| Crystal | Symmetry | Case | expt. | Method | Result |
|---|---|---|---|---|---|
| LiTaCo2H6 | Pmmm, No. 47 | no spin | - | r2SCAN | D_calc 7.87 g/cm^3; E_coh 3.37 eV atom⁻¹; DOS at the Fermi level 0.29 per eV per atom |
| BeZrN2 | Cmcm | - | - | r2SCAN | D_calc 5.73 g/cm^3; energy relative to competing phases 48 meV/atom; E_coh 6.28 eV atom⁻¹; DOS at the Fermi level 0.04 per eV per atom |
| CsVMo2O8 | P-3m1, No. 164 | - | - | r2SCAN+U | D_calc 3.68 g/cm^3; energy relative to competing phases -2 meV/atom |
| Cs2Te3 | Cmc21 | - | - | r2SCAN | D_calc 4.58 g/cm^3; energy relative to competing phases -25 meV/atom; E_coh 2.56 eV atom⁻¹ |
| Lu2Rh3Sn | P63/mmc, No. 194 | - | - | r2SCAN | D_calc 11.76 g/cm^3; E_coh 5.57 eV atom⁻¹; DOS at the Fermi level 0.48 per eV per atom |
| Ce(HPO3)2 | P-3m1, No. 164 | - | - | r2SCAN+rVV10 | D_calc 3.36 g/cm^3; energy relative to competing phases 120 meV/atom; E_coh 5.29 eV atom⁻¹ |
| Ra2GdBiO6 | Fm-3m | - | - | r2SCAN | D_calc 9.09 g/cm^3; energy relative to competing phases -117 meV/atom; E_coh 5.21 eV atom⁻¹ |
| Li2Ti3O6 | C2/m, No. 12 | - | - | r2SCAN | D_calc 3.84 g/cm^3; energy relative to competing phases 63 meV/atom; E_coh 6.07 eV atom⁻¹; DOS at the Fermi level 0.27 per eV per atom |
| K2Li2(SeO3)(SeO4) | Pc, No. 7 | - | - | r2SCAN | D_calc 2.82 g/cm^3; E_coh 3.87 eV atom⁻¹ |
| TlHfF5 | Cmcm, No. 63 | - | - | r2SCAN | D_calc 8.28 g/cm^3; energy relative to competing phases 114 meV/atom; E_coh 5.24 eV atom⁻¹ |
| Zr5Sn | Cmmm, No. 65 | - | - | r2SCAN | D_calc 7.00 g/cm^3; E_coh 5.53 eV atom⁻¹; DOS at the Fermi level 0.876 per eV per atom |
| K2AlF5 (potassium pentafluoroaluminate) | P4/mmm, No. 123 | - | K2AlF5 (K2AlF5-2, orthorhombic Pbcn): density = 2.959 g/cm³ (single crystal, 293 K, X-ray density, single-crystal X-ray diffraction) | PBE | D_calc 2.42 g/cm^3; energy relative to competing phases -4 meV/atom; E_coh 4.60 eV atom⁻¹ |
| Ba3Hf3Ge2S11 | P-1 | - | - | r2SCAN+rVV10 | D_calc 5.19 g/cm^3; E_coh 5.32 eV atom⁻¹ |
| BaAg2Sb2 | P4/nmm, No. 129 | - | - | r2SCAN | D_calc 7.25 g/cm^3; energy relative to competing phases -16 meV/atom; E_coh 3.15 eV atom⁻¹; DOS at the Fermi level 0.33 per eV per atom |
| GdMnO4 | I41/a | - | - | PBE | D_calc 6.21 g/cm^3; energy relative to competing phases 56 meV/atom; E_coh 5.69 eV atom⁻¹ |
| NaBeP | P213 | - | - | r2SCAN+rVV10 | D_calc 2.03 g/cm^3; energy relative to competing phases 168 meV/atom; E_coh 3.27 eV atom⁻¹ |
| ScGa | Pm-3m, No. 221 | - | - | r2SCAN | D_calc 5.11 g/cm^3; energy relative to competing phases 52 meV/atom; E_coh 4.07 eV atom⁻¹; DOS at the Fermi level 0.39 per eV per atom |
| SrCdO2 | R-3m | - | - | r2SCAN+rVV10 | D_calc 6.56 g/cm^3; energy relative to competing phases 21 meV/atom; E_coh 4.41 eV atom⁻¹ |
| Cu4TiSe4 | P-43m, No. 215 | - | - | PBE | D_calc 5.65 g/cm^3; energy relative to competing phases 7 meV/atom; E_coh 3.80 eV atom⁻¹ |
| ScW2Re3B4 | Pmmm, No. 47 | - | - | r2SCAN | D_calc 14.74 g/cm^3; E_coh 7.10 eV atom⁻¹; DOS at the Fermi level 0.53 per eV per atom |
| Cs2ReCl6 (cesium hexachlororhenate) | Fm-3m, No. 225 | - | - | r2SCAN | D_calc 3.96 g/cm^3; energy relative to competing phases -177 meV/atom; E_coh 3.51 eV atom⁻¹ |
| UBO4 | I41/amd, No. 141 | - | - | r2SCAN | D_calc 8.10 g/cm^3; energy relative to competing phases 71 meV/atom; E_coh 6.88 eV atom⁻¹ |
| WCo2B3 | P21/m | - | - | r2SCAN | D_calc 10.63 g/cm^3; energy relative to competing phases 132 meV/atom; E_coh 6.21 eV atom⁻¹; DOS at the Fermi level 0.35 per eV per atom |
| P2NH3S2 | P1, No. 1 | - | - | r2SCAN+D4 | D_calc 1.78 g/cm^3; energy relative to competing phases 62 meV/atom |
| Na3(O2)2 | P-4m2, No. 115 | - | - | r2SCAN | D_calc 2.46 g/cm^3; energy relative to competing phases 35 meV/atom; E_coh 3.10 eV atom⁻¹; DOS at the Fermi level 0.32 per eV per atom |
| BeB3O5F | Pc, No. 7 | - | - | r2SCAN | D_calc 2.69 g/cm^3; E_coh 6.39 eV atom⁻¹ |
| K2Te7 | R-3, No. 148 | - | - | r2SCAN+rVV10 | D_calc 5.13 g/cm^3; energy relative to competing phases 30 meV/atom; E_coh 2.60 eV atom⁻¹ |
| EuIn2 | P-6m2 | - | - | PBE | D_calc 7.41 g/cm^3; energy relative to competing phases 30 meV/atom; E_coh 2.66 eV atom⁻¹; DOS at the Fermi level 0.63 per eV per atom |
| CoZrSe2I2 | P-3m1, No. 164 | - | - | r2SCAN+rVV10 | D_calc 5.60 g/cm^3; E_coh 4.11 eV atom⁻¹ |
| MgCoTe4 | P21/c, No. 14 | - | - | PBEsol | D_calc 6.826 g/cm^3; average nearest-neighbour interatomic distance 2.605 angstrom; unit-cell parameter a 6.694 angstrom; b lattice parameter 6.548 angstrom; c-axis lattice parameter 6.590 angstrom; β angle of the conventional unit cell 91.05 degrees |
| Na7Au3O2 | I4/mmm, No. 139 | - | - | r2SCAN+rVV10 | D_calc 5.46 g/cm^3; energy relative to competing phases 91 meV/atom; E_coh 2.84 eV atom⁻¹ |
| Sr5Bi2Te2S6 | P-3m1, No. 164 | - | - | r2SCAN+rVV10 | D_calc 5.00 g/cm^3; energy relative to competing phases 9 meV/atom; E_coh 4.32 eV atom⁻¹ |